Simulation summary

Task: estimate the r2SCAN result for tetragonal Mg3CuGa4 (P4/mmm).
Answer: magnetic moment per atom 0.0 μB/atom

Q: What does r2SCAN give for cubic TaFeRu2 (Fm-3m)?
A: The magnetic moment per atom is 1.2 μB/atom.

Task: estimate the r2SCAN+U result for triclinic Cu3NiF6 (P-1).
Answer: magnetic moment per atom 0.0 μB/atom

Task: estimate the PBEsol result for CuPt4Ni3 (I4/mmm).
Answer: magnetic moment per atom 0.4 μB/atom

Task: estimate the r2SCAN result for orthorhombic Co2As (dicobalt arsenide) (Amm2).
Answer: magnetic moment per atom 0.0 μB/atom

Task: estimate the r2SCAN result for tetragonal Fe12SiB5 (I422).
Answer: magnetic moment per atom 1.5 μB/atom

Task: estimate the r2SCAN result for PaNiRh2 (P4/mmm).
Answer: magnetic moment per atom 0.1 μB/atom

Q: What does r2SCAN give for cubic Hf4Pd5Sn4 (P-43m)?
A: The magnetic moment per atom is 0.0 μB/atom.

Q: What does r2SCAN give for trigonal Ag2ScTi2S6 (P-31m)?
A: The magnetic moment per atom is 0.0 μB/atom.

Task: estimate the r2SCAN result for cubic Y3Al (Pm-3m).
Answer: magnetic moment per atom 0.4 μB/atom

Q: What does r2SCAN give for trigonal Mg6N3I2Br (P-3m1)?
A: The magnetic moment per atom is 0.0 μB/atom.

Q: What does r2SCAN give for orthorhombic MgMn2Se2Te (Imm2) (keeping the MgZn2Se2Te lattice)?
A: The magnetic moment per atom is 1.7 μB/atom.

Task: estimate the r2SCAN result for LaSbS3 (Pna21).
Answer: magnetic moment per atom 0.0 μB/atom

Q: What does r2SCAN give for LaYMg2 (P4/mmm)?
A: The magnetic moment per atom is 0.0 μB/atom.

Task: estimate the r2SCAN result for K3ZnF6 (P21/c).
Answer: magnetic moment per atom 0.1 μB/atom

Q: What does r2SCAN give for SrHf4N6 (Cmcm)?
A: The magnetic moment per atom is 0.0 μB/atom.

Q: What does r2SCAN+U give for monoclinic KMoP2O7 (P21/c)?
A: The magnetic moment per atom is 0.0 μB/atom.

Task: estimate the r2SCAN result for HfFeIrGa (F-43m).
Answer: magnetic moment per atom 0.0 μB/atom

Q: What does r2SCAN give for triclinic CaEuP2O7 (P-1)?
A: The magnetic moment per atom is 0.6 μB/atom.

Q: What does r2SCAN give for orthorhombic RbNi2P2 (Cmcm)?
A: The magnetic moment per atom is 0.0 μB/atom.

Task: estimate the r2SCAN result for rhombohedral RaPbF6 (R-3).
Answer: magnetic moment per atom 0.0 μB/atom

Task: estimate the PBEsol result for monoclinic Fe8Co3Ni (C2/m).
Answer: magnetic moment per atom 2.2 μB/atom

Q: What does r2SCAN give for rhombohedral GdGa3O6 (R3) (+1.2% [0001] uniaxial strain)?
A: The magnetic moment per atom is 0.7 μB/atom.

Task: estimate the r2SCAN+U result for tetragonal FrRa2Cr2F11 (I4/mmm).
Answer: magnetic moment per atom 0.0 μB/atom

Q: What does N12 give for orthorhombic RhAuAg4 (Pmmm)?
A: The magnetic moment per atom is 0.1 μB/atom.

Q: What does r2SCAN give for Ti2Mn2Fe2GeSi (P-4m2)?
A: The magnetic moment per atom is 1.1 μB/atom.

Task: estimate the r2SCAN result for orthorhombic LaIn3O6 (P212121).
Answer: magnetic moment per atom 0.0 μB/atom

Task: estimate the r2SCAN result for cubic NbCo5 (F-43m).
Answer: magnetic moment per atom 1.3 μB/atom

Q: What does PBEsol give for tetragonal Co4Al3Ge (P4/mmm) ((001)-plane biaxial strain: -3%, cell clamped out of plane)?
A: The magnetic moment per atom is 0.1 μB/atom.

Task: estimate the r2SCAN result for tetragonal FeCo8 (I4/mmm) (+2% [100] uniaxial strain).
Answer: magnetic moment per atom 1.9 μB/atom

Q: What does r2SCAN give for Cr2Mn3H5 (I4/mmm)?
A: The magnetic moment per atom is 0.0 μB/atom.

Task: estimate the r2SCAN+U result for monoclinic CaLaBiFeO6 (Pc).
Answer: magnetic moment per atom 0.4 μB/atom